DFT results

With r2SCAN, we obtain for SrPt2Al9 (space group I41/amd) a plasma frequency of 3.47 eV, a rms Fermi velocity of 5.20 ×10⁵ m/s, a resistivity times mean free path of 23.6 ×10⁻¹⁶ Ω m², a lowest plasma frequency of 2.24 eV, a highest plasma frequency of 5.11 eV and a resistivity times mean free path along best axis of 12.2 ×10⁻¹⁶ Ω m². Calculations on V2MnRh (space group P4/mmm) with r2SCAN yield a plasma frequency of 4.96 eV, a rms Fermi velocity of 4.03 ×10⁵ m/s, a resistivity times mean free path of 8.84 ×10⁻¹⁶ Ω m², a lowest plasma frequency of 4.79 eV, a highest plasma frequency of 5.29 eV and a resistivity times mean free path along best axis of 8.48 ×10⁻¹⁶ Ω m². Calculations on hexagonal YMgPt2P2 (space group P63/mmc, no. 194) with r2SCAN yield a plasma frequency of 5.01 eV, a rms Fermi velocity of 7.30 ×10⁵ m/s, a resistivity times mean free path of 15.0 ×10⁻¹⁶ Ω m², a lowest plasma frequency of 4.52 eV, a highest plasma frequency of 5.23 eV and a resistivity times mean free path along best axis of 14.0 ×10⁻¹⁶ Ω m². With r2SCAN, we obtain for monoclinic Y2Sc4Al3N3 (space group C2/c, no. 15) a plasma frequency of 1.43 eV, a rms Fermi velocity of 2.63 ×10⁵ m/s, a resistivity times mean free path of 67.7 ×10⁻¹⁶ Ω m², a lowest plasma frequency of 0.92 eV, a highest plasma frequency of 1.63 eV and a resistivity times mean free path along best axis of 52.8 ×10⁻¹⁶ Ω m². With r2SCAN, we obtain for monoclinic Y2AuSn (space group P21/m, no. 11) a plasma frequency of 3.04 eV, a rms Fermi velocity of 3.41 ×10⁵ m/s, a resistivity times mean free path of 20.3 ×10⁻¹⁶ Ω m², a lowest plasma frequency of 2.01 eV, a highest plasma frequency of 4.31 eV and a resistivity times mean free path along best axis of 11.1 ×10⁻¹⁶ Ω m². With r2SCAN, we obtain for Sr2Zn3GaGe4 (space group P-4m2) a plasma frequency of 4.55 eV, a rms Fermi velocity of 9.62 ×10⁵ m/s, a resistivity times mean free path of 26.1 ×10⁻¹⁶ Ω m², a lowest plasma frequency of 0.93 eV, a highest plasma frequency of 5.54 eV and a resistivity times mean free path along best axis of 17.9 ×10⁻¹⁶ Ω m². Calculations on orthorhombic Mg5Pd2Sn2 (space group Cmce, no. 64) with r2SCAN yield a plasma frequency of 5.13 eV, a rms Fermi velocity of 7.43 ×10⁵ m/s, a resistivity times mean free path of 15.7 ×10⁻¹⁶ Ω m², a lowest plasma frequency of 3.59 eV, a highest plasma frequency of 5.78 eV and a resistivity times mean free path along best axis of 13.0 ×10⁻¹⁶ Ω m². With r2SCAN, we obtain for rhombohedral CoCrTe6 (space group R-3, no. 148) a plasma frequency of 2.13 eV, a rms Fermi velocity of 3.47 ×10⁵ m/s, a resistivity times mean free path of 40.8 ×10⁻¹⁶ Ω m², a lowest plasma frequency of 2.04 eV, a highest plasma frequency of 2.30 eV and a resistivity times mean free path along best axis of 34.5 ×10⁻¹⁶ Ω m². Calculations on monoclinic Ba3InP (space group C2/m, no. 12) with r2SCAN+rVV10 yield a plasma frequency of 1.32 eV, a rms Fermi velocity of 2.59 ×10⁵ m/s, a resistivity times mean free path of 76.4 ×10⁻¹⁶ Ω m², a lowest plasma frequency of 0.61 eV, a highest plasma frequency of 1.84 eV and a resistivity times mean free path along best axis of 42.3 ×10⁻¹⁶ Ω m². With r2SCAN, we obtain for BaAg6Zn6 (space group Immm) a plasma frequency of 5.61 eV, a rms Fermi velocity of 8.13 ×10⁵ m/s, a resistivity times mean free path of 13.5 ×10⁻¹⁶ Ω m², a lowest plasma frequency of 5.39 eV, a highest plasma frequency of 5.92 eV and a resistivity times mean free path along best axis of 12.4 ×10⁻¹⁶ Ω m². Calculations on tetragonal SrCoIn6 (space group P4/mmm, no. 123) with r2SCAN yield a plasma frequency of 3.46 eV, a rms Fermi velocity of 5.48 ×10⁵ m/s, a lowest plasma frequency of 3.41 eV and a highest plasma frequency of 3.55 eV. In experiments on Pd (Fm-3m), the plasma energy is 5.67 eV (from infrared Drude fit, optical). Calculations on tetragonal palladium (space group I4/mmm, no. 139) with r2SCAN yield a plasma frequency of 8.19 eV, a rms Fermi velocity of 5.18 ×10⁵ m/s, a resistivity times mean free path of 4.49 ×10⁻¹⁶ Ω m², a lowest plasma frequency of 8.12 eV, a highest plasma frequency of 8.33 eV and a resistivity times mean free path along best axis of 4.36 ×10⁻¹⁶ Ω m².